First-principles data

MoFe3Si2 [P4/mmm]
functional: MS-B86bl
N(E) within ~0.2 eV of EF: 0.418 states/eV per atom